{"compound": "MnMoO3F3", "space_group": "P1", "method": "r2SCAN+U", "cell volume [Å³]": 103.2, "number of atoms in the cell": 8, "volume per atom [Å³]": 12.90}
{"compound": "Rb2MgF2I2", "space_group": "I4/mmm", "method": "OFR2", "volume of the unit cell (14 atoms) [Å³]": 360.0}
{"compound": "Sc2Ni9Ga", "space_group": "P4/mmm", "method": "HSEsol", "remark": "doubtful", "conventional cell volume [Å³]": 140.7, "number of formula units Z": 1}
{"compound": "Li2Au2Sn2Sb3As", "space_group": "Fmm2", "method": "SevenNet-l3i5 (machine-learned potential)", "cell volume V (40 atoms) [Å³]": 1072}
{"compound": "FeNi2ZnAl2", "space_group": "Pm", "method": "PET-OMat-S (machine-learned potential)", "conventional cell volume (12 atoms) [Å³]": 143.3}
{"compound": "Zn2GaTaN4", "space_group": "Pbca", "method": "DFT-r2SCAN", "cell volume V (Z = 8) [Å³]": 794.2}
{"compound": "Cs2MgGeO4", "space_group": "Pc", "method": "DFT-r2SCAN", "conventional cell volume [Å³]": 294.1, "number of atoms in the cell": 16, "volume per atom [Å³]": 18.38}
{"compound": "Mn2Pb", "space_group": "P63/mmc", "method": "DFT-PBEsol", "volume of the conventional unit cell (Z = 2) [Å³]": 98.11}
{"compound": "C40 NbSi2", "space_group": "P6222", "method": "OFR2", "volume of the unit cell [Å³]": 130.5, "number of formula units Z": 3}
{"compound": "Sr3NiFe2O6", "space_group": "P4/mmm", "method": "DFT-PBE", "unit cell volume [Å³]": 163.3, "number of formula units Z": 1}
{"compound": "half-Heusler TmPdSb", "method": "DFT-r2SCAN", "volume of the unit cell [Å³]": 282.6, "number of atoms in the cell": 12}
{"compound": "Ti3V2N4", "space_group": "C2/m", "method": "DFT-PBEsol", "volume of the conventional unit cell [Å³]": 176.4, "number of atoms in the cell": 18}
{"compound": "TaIr2", "space_group": "Fd-3m", "method": "DFT-PBEsol", "unit-cell volume (Z = 8) [Å³]": 376.2}
{"compound": "Mg3CdS4", "space_group": "Pmn21", "method": "r2SCAN+rVV10", "conventional cell volume (16 atoms) [Å³]": 368.3}
{"compound": "cubic RbCaF3", "method": "DFT-PBEsol", "volume of the conventional unit cell [Å³]": 87.61, "number of formula units Z": 1}
{"compound": "MgSn2S2Se", "space_group": "Immm", "method": "DFT (LDA)", "volume of the unit cell (Z = 2) [Å³]": 266.3}
{"compound": "Al3GaB4N4As4", "space_group": "P-6m2", "method": "MACE-MPA-0+D3(BJ) (machine-learned potential)", "remark": "doubtful: it relaxed to a cell whose proportions differ from the given one's by over 8%", "unit cell volume (16 atoms) [Å³]": 221.1}
{"compound": "VFeAs2", "space_group": "Pmc2_1", "method": "DFT-PBEsol", "volume of the unit cell [Å³]": 111.0, "number of formula units Z": 2}
{"compound": "Li2RhGa", "space_group": "F-43m", "method": "HISS", "unit cell volume (Z = 4) [Å³]": 208.7, "volume per atom [Å³]": 13.04}
{"compound": "Sr2Be2Si15", "space_group": "R3", "method": "DFT-r2SCAN", "conventional cell volume (hexagonal axes) [Å³]": 2392, "number of atoms in the cell": 114, "volume per atom [Å³]": 20.98}
{"compound": "Li2GeN2", "space_group": "P2_1/c", "method": "r2SCAN+rVV10", "unit cell volume [Å³]": 198.2, "number of formula units Z": 4}
{"compound": "IrIn4", "space_group": "Fmmm", "method": "PET-MAD-S 1.6 (machine-learned potential)", "unit cell volume [Å³]": 484.3, "number of atoms in the cell": 20}
{"compound": "La3GeC", "space_group": "Pnma", "method": "DFT-r2SCAN", "unit cell volume (Z = 4) [Å³]": 513.0}
{"compound": "Fe4Sb4SeS3", "space_group": "P1", "method": "DFT-r2SCAN", "volume of the conventional unit cell [Å³]": 201.9, "number of formula units Z": 1}